Compound	Space group	Functional	Result
tetragonal AgZnF₃	P4/mbm, no. 127	r2SCAN meta-GGA	hole eff. mass (c direction) 1.8 m_0
trigonal Pa(HPO₃)₂	P-3m1, no. 164	r2SCAN+rVV10	hole eff. mass (c direction) 34 m_0
orthorhombic Fr₂OsBrClF₄	Fmm2, no. 42	r2SCAN meta-GGA	hole eff. mass (c direction) 9.3 m_0; hole effective mass along b 13 m_0; mh* along a 19 m_0
monoclinic Na₃U₂TaN₆	C2/m, no. 12	r2SCAN meta-GGA	hole eff. mass (c direction) 7.8 m_0
orthorhombic LaMnInTe₃	Cmcm, no. 63	r2SCAN+rVV10	mh* along a 0.34 m_0; hole effective mass along b 1.0 m_0; hole eff. mass (c direction) 1.1 m_0
Cs2LuF5	C2/m	r2SCAN meta-GGA	hole effective mass along b 43 m_0
monoclinic Tl₃ThF₇	Cm, no. 8	r2SCAN meta-GGA	mh* (7° from c) 1.8 m_0; hole effective mass along b 5.4 m_0; hole mass 7° off the bc-plane normal 12 m_0
trigonal CaPd(PO₄)₂	P-3, no. 147	r2SCAN meta-GGA	ab-plane hole mass 2.7 m_0; hole eff. mass (c direction) 3.8 m_0
monoclinic LaBS₃	C2/m, no. 12	r2SCAN meta-GGA	hole mass 16° off [10−1] 0.39 m_0; hole effective mass along b 1.9 m_0; hole mass 26° off [101] 7.1 m_0
SbNS	P21/c	r2SCAN+rVV10	hole eff. mass (c direction) 0.45 m_0; hole effective mass along b 0.56 m_0; effective hole mass mh along the reciprocal axis a* 14 m_0
orthorhombic Ni₅ZrO₄(BO₃)₂	Pmc2₁, no. 26	r2SCAN+U	mh* along a 1.2 m_0
monoclinic AgNiF₅	C2/c, no. 15	r2SCAN+U	hole eff. mass (c direction) 1.8 m_0; hole effective mass along b 3.0 m_0